formula	symmetry	theory	result
YMoSi	P4/nmm	r²SCAN+rVV10	unit-cell volume 115.8 Å³; number of formula units Z 2
elpasolite Cs2NaScF6	Fm-3m	r2SCAN	unit-cell volume 686.8 Å³; number of formula units Z 4
monoclinic Zr2Rh4Zn3	C2/m	r2SCAN	unit-cell volume (18 atoms) 275.8 Å³; volume per atom 15.32 Å³
Ga3AsBi2	P4/mmm	PET-OMAD-S (machine-learned potential)	unit-cell volume (6 atoms) 135.8 Å³